C₁₃H₁₀N₄O (P1̄) | r2SCAN+rVV10 | minimum C–H interatomic distance 1.08 Å | minimum C–N interatomic distance 1.16 Å | minimum C–O interatomic distance 1.22 Å | d_NN(C–C) 1.38 Å
Cu6IO8Br (Fm-3m) | r²SCAN | calculated direct band gap 0.55 eV | calculated band gap with SOC 0.54 eV
Ca1 La1 Pd1 Zn1 (F4̄3m) | r²SCAN | ε_1 at 633 nm 4.2 | ε_2 at 633 nm 12
Co1 Fe3 Ta2 (P6₃/mmc) | r²SCAN | E_f -0.09 eV atom⁻¹